Simulation summary

r2SCAN meta-GGA gives cubic MgIr<sub>2</sub>O<sub>4</sub> (Fd-3m) (temperature: 300) a lattice thermal conductivity along c at 300 K by the Boltzmann equation in r2SCAN of 34.74 W/(m K) and a rise in the lattice thermal conductivity in r2SCAN at 300 K with one isotope of each element of 0.9 %.